{"compound": "C16 Zr2Ni", "space_group": "I4/mcm", "method": "HSEsol", "unit-cell volume [Å³]": 213.0, "number of formula units Z": 4, "volume per atom [Å³]": 17.75}